DFT results

Zn2Cr3O8 (space group P63mc) by r2SCAN+U => square root of the c-axis mean-square displacement (MSD) of Zn at 298 K 0.073 Å, √⟨u_⊥c²⟩ of Zn at 298 K 0.078 Å, square root of the c-axis mean-square displacement (MSD) of Cr at 298 K 0.070 Å, √⟨u_⊥c²⟩ of Cr at 298 K 0.061 Å, square root of the c-axis mean-square displacement (MSD) of O at 298 K 0.080 Å, √⟨u_⊥c²⟩ of O at 298 K 0.070 Å
CuFrTe3Th (space group Cmcm, #63) by r2SCAN+rVV10 => principal component of the electric field gradient at the thorium site -2.47 ×10²¹ V/m², quadrupole asymmetry parameter for thorium 0.44, size of the Th NMR quadrupolar coupling CQ 186 MHz, highest pure quadrupole resonance frequency of thorium 53.8 MHz
O4S3Y4 (space group Amm2, #38) by DFT (r2SCAN) => max. EO coefficient rij 2.79 pm/V, maximum electro-optic figure of merit n³r 52.3 pm/V, highest n³r normalized by the relative permittivity in the field direction 4.80 pm/V
NiPt3Si4 (space group Pm, #6) by DFT (r2SCAN) => bulk modulus 188 GPa
La4RhRu (space group P2_1/c, #14) by DFT (r2SCAN) => plasma frequency 2.46 eV, root-mean-square Fermi velocity 3.28 ×10⁵ m/s, product of resistivity and mean free path 28.4 ×10⁻¹⁶ Ω m², lowest Drude plasma frequency 2.35 eV, ħω_p (max) 2.67 eV, ρλ along the most favorable axis 24.8 ×10⁻¹⁶ Ω m²
As2BaGe2 (space group P4_2mc, #105), V_{As}, in the growth regime where the defect forms most readily by r2SCAN+rVV10 with HSE06 band edges => defect formation energy E^f for a mid-gap Fermi level 1.32 eV
AgAl2Cu3 (space group C2/c, #15) by DFT (r2SCAN) => DOS at EF 0.21 per eV per atom
LaBiH2I4 (space group C2/m) by HSE06+D3(BJ) (remark: doubtful: it includes the strain energy of another functional's geometry) => ΔHf -1.03 eV per atom
BaCu2O4 (space group Fmmm, #69) by r2SCAN+U => volume 15.7 Å^3/atom
TaNbN (space group P4/nmm) by DFT (r2SCAN) => lowest principal value of ρe-ph at room temperature from the r2SCAN functional 16.69 μΩ-cm
K3TaSeTe3 (space group R3m), +0.8% uniaxial strain along [1-100] by hybrid DFT (HSE06) => mean transverse strain ε_trans -0.438 %
Al2AsCuSe2 (space group I-4m2, #119) by DFT (r2SCAN) => G-modulus 35 GPa, modulus of elasticity 90 GPa
F8H2PbSi (space group C2/m, #12) by r2SCAN+rVV10 => Pb 6s electron count per atom (filled states) 1.9, occupied Pb 6s band center relative to the valence band maximum -4.13 eV, Pb 6p electron count per atom (filled states) 0.6, occupied Pb 6p band center relative to the valence band maximum -3.23 eV, Si 3p electron count per atom (filled states) 0.6, occupied Si 3p band center relative to the valence band maximum -4.41 eV
Al2STe2 (space group Cc, #9) by r2SCAN+rVV10 => ΔHf -0.74 eV per atom
MnO3Zn (space group Pnma, #62) by r2SCAN+U => hole effective mass along b 1.1 m₀, hole mass parallel to the c-axis 3.4 m₀, mh* along a 50 m₀
ordered In0.75Ga0.25Bi (space group I-42m, #121) by DFT-PBEsol => lowest optical phonon frequency at Γ (imaginary shown as negative) 22.90 cm-1
Ba2CuIO2 (space group P2_1/m, #11) by DFT (r2SCAN) => calculated energy band gap 2.64 eV
Br2Cl2Na2Sr (space group C2/m, #12) by r2SCAN+rVV10 => Br 4p electron count per atom (filled states) 5.8, occupied Br 4p band center relative to the valence band maximum -0.87 eV, Cl 3p electron count per atom (filled states) 5.8, occupied Cl 3p band center relative to the valence band maximum -2.16 eV
PdNTe (space group P21/c) by r2SCAN+rVV10 => total DOS at the Fermi energy calculated with SOC 0.27 per eV per atom
Br2SbSc2 (space group P-3m1, #164) by DFT (r2SCAN) => ratio of the second-largest to the largest principal plasma energy 1, flat-surface absorptance averaged over the solar spectrum 69 %, visible light transmission (VLT) at 200 nm film thickness 7 %, localized surface plasmon resonance quality factor −ε1/ε2 at 555 nm 0.00, 555 nm reflectivity 15 %, 555 nm reflectivity contrast between light polarizations 13 points
Ba2CeSe6U (space group P2_1/c, #14) by r2SCAN+rVV10 => Ba 5p electron count per atom (filled states) 6.0, barycentre of the filled part of the Ba 5p band referenced to the Fermi energy -13.55 eV, Ce 5d electron count per atom (filled states) 1.9, Ce 4f electron count per atom (filled states) 1.3, barycentre of the filled part of the Ce 4f band referenced to the Fermi energy -0.32 eV, U 6d electron count per atom (filled states) 2.7
Pd3Au2Zn (space group Cmmm) by hybrid DFT (HSE06) => calculated energy band gap 0.00 eV
HS2Sb (space group R3m, #160) by HSE06+D3(BJ) => mean density of states in a window of roughly ±0.2 eV centred on EF 0.497 states/eV per atom, Fermi velocity averaged over the Fermi surface 5.024 10⁵ m/s
La8P3SeS4 (space group R-3m) by r2SCAN+rVV10 => ε2 at 3 eV excluding the intraband (Drude) term 4.8, ε2 at 5 eV excluding the intraband (Drude) term 6.0